With r²SCAN, we obtain for YAsO3 (space group R3m, #160) a max. longitudinal piezo coefficient e of 0.56 C/m², a piezoelectric coefficient d33 maximized over crystal orientation of 8.3 pC/N, a maximum shear piezoelectric coefficient d of 15.7 pC/N, a magnitude of the hydrostatic piezoelectric coefficient dh of 1.4 pC/N, an effective g33 along the optimum direction of 116 mV m/N and a largest squared electromechanical coupling coefficient for thickness vibration of 3.2 %.
Calculations on the Al–La complex (Al_Si–La_Hf) in hafnium(IV) silicate (HfSiO4) (space group I4_1/amd, #141) with HSE (remark: Al_Si–La_Hf can rearrange into a lower defect) yield a total magnetization for charge state q = -1 of 1 μ_B.
With r²SCAN, we obtain for Zn9Pd2La (space group I4_1/amd, #141) a partial DOS of La 5d states at EF per eV and La atom of 1.14, a partial DOS of La 4f states at EF per eV and La atom of 0.14, a partial DOS of Pd 4d states at EF per eV and Pd atom of 0.22 and a partial DOS of Zn 3d states at EF per eV and Zn atom of 0.009.
With r²SCAN, we obtain for Ni2AuIn (space group I-4m2) an Im ε_inter at ħω = 3 eV of 10 and an Im ε_inter at ħω = 5 eV of 6.6.